Computed values

With r²SCAN+U, we obtain for CeAsO<sub>3</sub> [P2<sub>1</sub>/c, no. 14] an elastic constant (C11) of 118 GPa, an elastic constant (C12) of 56.1 GPa, an elastic constant (C13) of 88.4 GPa, an elastic constant (C22) of 154 GPa, an elastic constant (C23) of 79.0 GPa and an elastic constant (C33) of 149 GPa.
Calculations on Cu<sub>3</sub>Pd [Pmm2, no. 25] with HSE yield a calculated band gap of 0.0 eV. Experimentally, Cu3Pd (Fm-3m) has a band gap of 0 eV (a metal, no gap).
With GGA-PBEsol, we obtain for barium nickelate [P6<sub>3</sub>mc, no. 186] (ε_[11-20] = +3%, uniaxial) an energy relative to the unstrained cell of 4.576 meV/atom and a uniaxial stress, positive in tension of 3.652 GPa.
Calculations on Cs2Zn3S4 [Ibam] with r²SCAN+rVV10 (remark: without LO-TO splitting) yield a highest zone-center phonon of 336 cm-1.
Calculations on InNaP<sub>2</sub>S<sub>7</sub> [C2, no. 5] with r²SCAN yield a volume of 26 Å³/atom.
Calculations on SnTl<sub>2</sub>GeBr<sub>6</sub> [P2<sub>1</sub>/c, no. 14] with r²SCAN+rVV10 yield an energy above hull of 26 meV/atom, a cohesive energy of 2.91 eV/atom, a density of 5.58 g/cm³ and a formation energy with spin-orbit coupling of -0.758 eV/atom.
Calculations on electrons in AgCd2GaTe4 [I-42m] with HSE06 + spin-orbit coupling yield a highest power factor over relaxation time (with a coefficient of at least 100 microvolt per K, 900 K) of 6.4 ×10¹⁰ W/(m K² s).
With r²SCAN+rVV10, we obtain for SnAuTe [P2<sub>1</sub>3, no. 198] an interband ε2 (3 eV) of 21 and an interband ε2 (5 eV) of 5.9.
Calculations on CsSeO<sub>3</sub>F [P2<sub>1</sub>/c, no. 14] with r²SCAN yield a volume of 20 Å³/atom.
With r²SCAN with HSE06 band edges, we obtain for S on P's site in α-ZnP2 [P43212] (site 8b at 0.01 0.02 0.37, in the growth that favours it most) a formation energy with Fermi level in mid gap of 1.43 eV.
With r²SCAN, we obtain for CuLiF<sub>4</sub> [C2/m, no. 12] a formation energy of -2.1 eV/atom.
Calculations on YPbIO<sub>6</sub> [P-31c, no. 163] with r²SCAN shifted to the HSE06 gap yield a refractive index at 589 nm (across c) of 2.05 and a refractive index at 589 nm (along c) of 2.00.
Calculations on migration of the silver interstitial in rutile germanium dioxide (charge state +2, unpaired electrons: 1) with RPA+ on r²SCAN's orbitals (remark: this method missed its lab check) yield a migration barrier (along [0 0 1]) of 0.31 eV.
Calculations on Ga3PSe3 [Pmn21] with r²SCAN yield an electron Frohlich coupling of 0.355, an electron polaron binding of 10 meV, an electron polaron mass of 0.17 m_e, a hole Frohlich coupling of 0.960, a hole polaron binding of 29 meV and a hole polaron mass of 1.2 m_e.
With r²SCAN+rVV10, we obtain for neptunium trisulfide [P2<sub>1</sub>/m, no. 11] a bulk over shear modulus of 1.86, a longitudinal sound speed of 3.23 km/s, a transverse sound speed of 1.81 km/s, a mean sound speed of 2.01 km/s, a Debye temperature of 209 K and a minimum lattice thermal conductivity of 0.46 W/(m K).
Calculations on NaPd2S3 [P-3m1] with r²SCAN yield an energy above hull of 25 meV/atom, a cohesive energy of 3.66 eV/atom and a density of 4.50 g/cm³.
Calculations on Au<sub>4</sub>CuMg<sub>2</sub>La [R-3m, no. 166] with r²SCAN yield a states at the Fermi level of 0.42 per eV per atom.
With r²SCAN, we obtain for GaIr<sub>4</sub>La<sub>2</sub>Si<sub>3</sub> [P-4m2, no. 115] a states at Fermi level with spin-orbit coupling of 0.51 per eV per atom.
With r²SCAN, we obtain for Ga<sub>3</sub>In<sub>3</sub>Mg<sub>4</sub> [I-43d, no. 220] a permittivity at 633 nm (ε1) of -37 and a permittivity at 633 nm (ε2) of 33.
Calculations on Cs2NaAlAs2 [Ibam] with r²SCAN+rVV10 yield an energy above hull of 0.0 meV/atom, a cohesive energy of 2.85 eV/atom and a density of 4.23 g/cm³.
Calculations on cesium tetraiodomercurate [P2<sub>1</sub>/m, no. 11] with r²SCAN+rVV10 yield an elastic constant (C11) of 18.0 GPa, an elastic constant (C12) of 5.3 GPa, an elastic constant (C13) of 7.7 GPa, an elastic constant (C22) of 19.7 GPa, an elastic constant (C23) of 5.8 GPa and an elastic constant (C33) of 22.9 GPa.
With r²SCAN, we obtain for La3Ru3Al [Cmcm] a formation energy of -0.3 eV/atom.
With r²SCAN, we obtain for Pt<sub>3</sub>Rh<sub>2</sub>Ta [Fddd, no. 70] a field gradient Vzz (Ta) of 6.07 ×10²¹ V/m², a field gradient's asymmetry (Ta) of 0.16, a quadrupole coupling size (Ta) of 465 MHz, a highest NQR line (Ta) of 99.4 MHz, a field gradient Vzz (Rh) of 1.87 ×10²¹ V/m² and a field gradient's asymmetry (Rh) of 0.60.
With r²SCAN, we obtain for InPd<sub>3</sub>Mg<sub>2</sub> (11-23) [R-3m, no. 166] a work function of 4.0 eV.